Simulation summary

* CoNiZn2 (Cmmm, No. 65): r2SCAN mean Bader effective charge QB of Co -0.09 e, mean Bader effective charge QB of Ni -0.21 e, mean Bader effective charge QB of Zn 0.15 e